orthorhombic ScMo<sub>5</sub> [#65] | DFT-PBEsol | bulk modulus K 219 GPa
RbTiO(PO4) [Pna21] | r2SCAN+D3 | bulk modulus K 92 GPa
tetragonal Lu<sub>2</sub>PdAg [#123] | HSE03 | bulk modulus K 83 GPa
tetragonal V<sub>3</sub>Ag<sub>2</sub> [#139] | DFT-PBEsol | bulk modulus K 155 GPa
monoclinic Hg<sub>2</sub>MoO<sub>4</sub> [#13] | DFT-r2SCAN | bulk modulus K 33 GPa
hexagonal Na<sub>2</sub>O<sub>2</sub> [#189] | DFT-r2SCAN | bulk modulus K 57 GPa
MgCdSi2P4 [I-4] | DFT-r2SCAN | bulk modulus K 81 GPa
triclinic Mn<sub>2</sub>CrV<sub>3</sub>(PO<sub>4</sub>)<sub>6</sub> [#1] | r2SCAN+U | bulk modulus K 144 GPa
fresnoite-type Rb<sub>2</sub>V<sub>3</sub>O<sub>8</sub> | r2SCAN+U | bulk modulus K 42 GPa
trigonal Ti<sub>9</sub>SnSi<sub>2</sub>C<sub>6</sub> [#164] | DFT-r2SCAN | bulk modulus K 183 GPa
CdIn2Se4 [I-42m] | r2SCAN+rVV10 | bulk modulus K 35 GPa
tetragonal MgFeAs [#129] | DFT-r2SCAN | bulk modulus K 92 GPa
orthorhombic BSF [#38] | r2SCAN+rVV10 | bulk modulus K 24 GPa
Sc2Se3 [R-3c] | DFT-PBEsol | bulk modulus K 71 GPa
monoclinic ordered MgGeAs<sub>1.5</sub>P<sub>0.5</sub> [#5] | DFT-r2SCAN | bulk modulus K 62 GPa
monoclinic La<sub>2</sub>MnGaO<sub>6</sub> [#14] | r2SCAN+U | bulk modulus K 161 GPa